Crystal, Symmetry, Theory, Remark, Result
ZrNbGa, P63/mmc, r2SCAN meta-GGA, -, unit cell volume (Z = 2) 109.9 Å³
tetragonal PtAgCu6, P4/mmm, EAM (force field), -, unit cell volume 102.0 Å³; number of formula units Z 1
monoclinic Sr(H2PO2)2, C2/c, r2SCAN+rVV10, -, unit cell volume 528.9 Å³; number of atoms in the cell 44
Sr2SiS4, P21/m, MS-B86bl, -, unit cell volume (14 atoms) 361.5 Å³
rhombohedral ordered Sn0.2Ge0.8, R3m, CHGNet 0.3.0 (machine-learned potential), -, unit cell volume (hexagonal axes) 782.9 Å³; number of atoms in the cell 30
trigonal TaTiCrC, P-3m1, PET-OMat-S (machine-learned potential), -, unit cell volume (Z = 2) 108.0 Å³; volume per atom 13.50 Å³
cubic SnS2O6, Pa-3, MACE-MPA-0 (machine-learned potential), -, unit cell volume 559.8 Å³; number of atoms in the cell 36
rhombohedral InGa4As5, R3m, DFT-LDA, -, unit cell volume (hexagonal axes) 694.9 Å³; number of formula units Z 3
powellite (CaMoO4), -, DFT (PBEsol), -, unit cell volume 306.2 Å³; number of atoms in the cell 24
orthorhombic CoOsO4, Cmmm, r2SCAN meta-GGA, -, unit cell volume 115.7 Å³; number of formula units Z 2
trigonal Ge2As2Te5, P-3m1, rev-vdW-DF2, -, unit cell volume 248.3 Å³; number of atoms in the cell 9
rhombohedral W5Os3B2C5, R3m, r2SCAN meta-GGA, -, "unit cell volume (hexagonal axes, Z = 3) 480.6 Å³"
tetragonal La5CoIn, P4/mmm, r2SCAN meta-GGA, -, unit cell volume 213.1 Å³; number of atoms in the cell 7
tetragonal K2HgSnTe4, I-42m, r2SCAN+rVV10, -, unit cell volume 540.0 Å³; number of atoms in the cell 16; volume per atom 33.75 Å³
PrPt4B, P6/mmm, r2SCAN meta-GGA, -, unit cell volume (Z = 2) 199.2 Å³; volume per atom 16.60 Å³
monoclinic Mg3CdZn2O6, Pm, r2SCAN meta-GGA, -, unit cell volume 150.2 Å³; number of formula units Z 1
cubic PbTiO3, Pm-3m, DFT (PBEsol), -, unit cell volume (5 atoms) 60.44 Å³
cubic AsTe, Fm-3m, r2SCAN+rVV10, -, unit cell volume 202.8 Å³; number of formula units Z 4
orthorhombic CuInPoSe, I212121, r2SCAN+rVV10, -, unit cell volume 453.3 Å³; number of atoms in the cell 16
half-Heusler LiZnAs, -, DFT (PBE), -, unit cell volume (Z = 4) 212.4 Å³; volume per atom 17.70 Å³
monoclinic Ti2VCN2, Cm, r2SCAN meta-GGA, doubtful, unit cell volume 115.7 Å³; number of formula units Z 2
hexagonal YMnO3, P63cm, r2SCAN+U, -, unit cell volume 373.5 Å³; number of formula units Z 6
Ba2HgSbBi, Cmc21, r2SCAN meta-GGA, -, unit cell volume (20 atoms) 783.4 Å³; volume per atom 39.17 Å³
tetragonal MoGeSi, I4mm, DFT (PBEsol), -, unit cell volume (Z = 2) 84.43 Å³; volume per atom 14.07 Å³